Calculated properties

the InP(100)/cubic CdSe(100) interface, lattice match 4 was studied in r²SCAN+rVV10, where its d_min across the interface equals 2.52 angstrom. the NbAs(001)/Ti2O3(11-20) interface was studied in r²SCAN+rVV10, where its minimum atom–atom distance between film and substrate equals 2.13 angstrom. the LaS(100)/InGaP2(100) [zincblende (110)] interface was studied in r²SCAN+rVV10, where its minimum atom–atom distance between film and substrate equals 2.91 angstrom and its interface dipole barrier equals -2.79 eV. the Cu2CdGeTe4(110)/Cu2O(110) interface was studied in r²SCAN+rVV10, where its minimum atom–atom distance between film and substrate equals 1.94 angstrom. Within r²SCAN+rVV10, the Ni3Si(111)/LaOF(101) interface is found to have a minimum atom–atom distance between film and substrate of 1.70 angstrom and an interface dipole barrier of 1.66 eV. Within r²SCAN+rVV10, the LiGa(110)/Ca2Si(011) interface is found to have a minimum atom–atom distance between film and substrate of 2.44 angstrom and an interface dipole barrier of 1.21 eV. P-3m1 Zr5Te6(10-11) on I4/mmm Ba2ZrO4(001) was studied in r²SCAN+rVV10, where its minimum atom–atom distance between film and substrate equals 1.86 angstrom and its interface dipole barrier equals 2.02 eV. the ScN(100)/Ga2S3(010) interface was studied in r²SCAN+rVV10, where its minimum atom–atom distance between film and substrate equals 1.94 angstrom. Within r²SCAN+rVV10, the TiW(100) [bcc (100)]/Si2N2O(110) interface is found to have a minimum atom–atom distance between film and substrate of 2.00 angstrom and an interface dipole barrier of -0.55 eV. the AuZn(100)/BaSiF6(10-10) interface was studied in r²SCAN+rVV10, where its minimum atom–atom distance between film and substrate equals 2.33 angstrom and its interface dipole barrier equals 0.61 eV. the FeNi(100)/CoCr2O4(110) interface was studied in r²SCAN+rVV10, where its minimum atom–atom distance between film and substrate equals 1.84 angstrom and its interface dipole barrier equals -0.70 eV. Within r²SCAN+rVV10, the PtSb(10-11)/K2PtS2(011) interface is found to have a minimum atom–atom distance between film and substrate of 2.37 angstrom and an interface dipole barrier of 2.40 eV. Within r²SCAN+rVV10, the Pr2O2S(0001)/Ge(111) interface is found to have a minimum atom–atom distance between film and substrate of 3.30 angstrom. the Pd3Te2(010)/t-ZrO2(001) interface was studied in r²SCAN+rVV10, where its minimum atom–atom distance between film and substrate equals 2.20 angstrom and its interface dipole barrier equals 0.174 eV. the TiAl3(112)/trigonal La2O3(01-11) interface was studied in r²SCAN+rVV10, where its minimum atom–atom distance between film and substrate equals 1.85 angstrom and its interface dipole barrier equals 2.08 eV. the hexagonal NbN(10-10)/UO3(100) interface was studied in r²SCAN+rVV10, where its minimum atom–atom distance between film and substrate equals 1.84 angstrom and its interface dipole barrier equals 0.25 eV.